Simulation summary

At the r²SCAN+rVV10 level, monoclinic C6H2NF5 in Cc, no. 9 shows an electron effective mass m* of 0.64 mₑ.